First-principles data

Calculations on Cd2ZnTeO6 [R3] with DFT (r2SCAN) yield an average net Bader charge per Cd atom of 1.35 e, an average net Bader charge per Zn atom of 1.43 e, an average net Bader charge per Te atom of 3.39 e and an average net Bader charge per O atom of -1.25 e.